{"compound": "BeBr2", "space_group": "P42/nmc", "system": "temperature: 300", "method": "r2SCAN+rVV10", "r2SCAN BTE lattice thermal conductivity along c at 300 K [W/m-K]": 0.82}
{"compound": "chalcopyrite CuAlSe₂", "system": "temperature: 300", "method": "r2SCAN+rVV10", "r2SCAN BTE lattice thermal conductivity along c at 300 K [W/m-K]": 6.45}
{"compound": "ordered Ga₀.₅Al₁.₅O₃", "space_group": "R3", "system": "temperature: 300, grain: 20", "method": "DFT-r2SCAN", "r2SCAN BTE lattice thermal conductivity along c at 300 K [W/m-K]": 19.60}
{"compound": "Lu₅AlTeO₁₂", "space_group": "C2", "system": "temperature: 300", "method": "DFT-r2SCAN", "r2SCAN BTE lattice thermal conductivity along c at 300 K [W/m-K]": 8.80}